Calculations on tetragonal CaTl$_2$Si$_2$ in No. 99 with PBE yield a unit cell volume (Z = 1) of 149.9 Å³.
With PET-OMAD-S (machine-learned potential), we obtain for cubic NbTi in No. 221 a unit cell volume (Z = 1) of 33.52 Å³ and a volume per atom of 16.76 Å³.
With LAK, we obtain for orthorhombic SmScO$_3$ in No. 62 a unit cell volume (20 atoms) of 260.0 Å³ and a volume per atom of 13.00 Å³.
Calculations on Ru5Ni5IrCo in Imm2 with r2SCAN yield a unit cell volume (Z = 2) of 294.5 Å³.